Simulation summary

Crystal	Symmetry	Case	Method	Work function φ [eV]
hexagonal InPtTb (0001) surface	#189	Tb3Pt-terminated, with Pt2In3 beneath	r2SCAN meta-GGA	3.0
tetragonal Pd3Ge (301) surface	#140	-	r2SCAN+rVV10	4.6